Calculated properties

With r2SCAN, we obtain for the (101) surface of Sc5Co (space group C2/m) an E$_{vac}$ − E$_{F}$ of 3.28 eV. Calculations on Ba2Ta2O7 (space group Cmcm) with r2SCAN+SOC yield a VB spin splitting of 0.00 meV, a spin-splitting parameter α of the valence band of 0.00 eV Å, a split-off gap in the conduction band of 0.37 eV, a spin splitting of the conduction band of 0.00 meV and a spin-splitting strength α in the conduction band of 0.00 eV Å. Calculations on NiCu$_{3}$O$_{5}$ (space group C2/c) with HSE06 yield a maximum on-site magnetic moment of 1.70 μ_B, a J$_{s}$ of 0.12 T and a FM stabilisation energy against the most favourable competing order of -2 meV per magnetic atom. Calculations on Vac$_{F}$ in InYF$_{6}$ (space group Fm-3m) with DD-RSH-CAM yield a (0/+) charge transition level above the VBM of 9.43 eV, a (0/+) charge transition level below the CBM of 3.85 eV, a (−/0) charge transition level above the VBM of 10.13 eV and a (−/0) charge transition level below the CBM of 3.15 eV. Calculations on In$_{2}$PdBaGe (space group I4mm) with r2SCAN yield a reflectance at 450 nm of 56 %, a reflectance at 550 nm of 60 %, a reflectance at 633 nm of 53 % and a reflectance at 650 nm of 53 %. Calculations on a dilute Al dopant in CuAu-I-type PdMn with r2SCAN (remark: it replaces Mn) yield a heat of solution ΔH$_{sol}$ at the solubility limit of 0.40 eV and a ΔV on adding the solute of -0.5 Å³ per solute atom. Calculations on FeB$_{12}$H$_{12}$ (space group P-1) with r2SCAN+rVV10 yield an electron effective mass m$_{n}$* (density of states) of 13 m₀, an effective density of states at the conduction band edge at 300 K of 1.2e+21 cm^-3, a spacing of the two lowest conduction bands in the spin channel of the CBM of 0.00 eV, a hole effective mass of 13 m₀, an effective hole mass for density of states calculations of 17 m₀ and a valence-band effective DOS at 300 K of 1.8e+21 cm^-3. Calculations on AlRhPdZn (space group Imm2) with HISS yield a mean atomic volume of 13.5 Å³ per atom. Calculations on AlAgAu$_{2}$ (space group Cmmm) with PBEsol yield an enthalpy of formation of -0.23 eV per atom. With r2SCAN+rVV10, we obtain for AuK$_{5}$O$_{2}$Br$_{2}$ (space group Pbam) a m$_{e}$* along c of 0.72 m₀, an electron m* (∥ b) of 0.74 m₀ and an effective mass of electrons along the crystallographic a axis of 1.3 m₀. With HSE06, we obtain for CdCaCs$_{2}$I$_{6}$ (space group P-3m1) a computed E$_{g}$ of 3.23 eV. With r2SCAN+rVV10, we obtain for zircon-type hafnium silicate (101) on a CaF2-type nickel disilicide (110) substrate (remark: this method missed its lab check) a total (electronic + ionic) dielectric constant of the film's bulk phase along the interface normal of 11.4 and a bulk ε$_{∞}$ of the film material along the surface normal of 3.77. With r2SCAN+rVV10, we obtain for Cs2PaPuS4 (space group P2/m) a J$_{s}$ of 0.35 T and a spin polarization of the density of states at the Fermi level of 96 %. With r2SCAN+rVV10, for one domain at 0 K, we obtain for MnMgS$_{2}$ (space group Pmn2$_{1}$) an abs(d$_{33}$) of 6.4 pC/N. With MS-B86bl, we obtain for Nb$_{2}$Zr$_{2}$CN$_{3}$ (space group Cmmm) a mean atomic volume of 11.6 Å³ per atom. With r2SCAN and r2SCAN+rVV10, we obtain for Sn$_{3}$SrCs$_{4}$Se$_{9}$ (space group R3) an ordinary refractive index of 2.216 and a refractive index for polarisation parallel to the c-axis of 2.216. With PBEsol, we obtain for CrCe$_{3}$N (space group Pm-3m) (on the lattice of Ce3AlN) (remark: without LO-TO splitting) a maximum zone-center phonon frequency (no LO-TO splitting) of 379 cm⁻¹. Calculations on Sc2Ni3Si (space group R-3m) with r2SCAN yield an optical absorption per unit volume of a small spherical particle in water between 400 and 700 nm of 20 μm²/μm³ and an optical absorption per unit volume of a small spherical particle in water between 700 and 1350 nm of 4.6 μm²/μm³. Calculations on La5Ge3P (space group P63/mcm) with r2SCAN yield a mean atomic volume of 29.3 Å³ per atom. Calculations on Sr3Ge2B6O16 (space group P-1) with r2SCAN yield an average frequency weighted by the Sr partial VDOS of 130 cm⁻¹, an average frequency weighted by the Ge partial VDOS of 310 cm⁻¹, an average frequency weighted by the B partial VDOS of 856 cm⁻¹ and an average frequency weighted by the O partial VDOS of 535 cm⁻¹. With r2SCAN, we obtain for AlRh$_{5}$Ca$_{2}$Si$_{2}$ (space group P4/mbm) a shear modulus of 64.2 GPa, an elastic modulus of 168 GPa, a Poisson coefficient of 0.31, a crystallographic density D$_{x}$ of 7.16 g cm⁻³, a bulk modulus of elasticity of 147 GPa and a universal elastic anisotropy index of 0.16. Calculations on AuNbTiHf (space group P4mm) with r2SCAN yield an interband contribution to ε$_{2}$ at 3 eV of 14 and an interband contribution to ε$_{2}$ at 5 eV of 8.4. With mBEEF, we obtain for C11b Pd$_{2}$Hf a mean atomic volume of 16.5 Å³ per atom. With r2SCAN+rVV10, we obtain for the (1 0 2) face of ordered BeSe$_{0.5}$S$_{0.5}$ (space group I-42d) a surface ionization potential of 6.48 eV.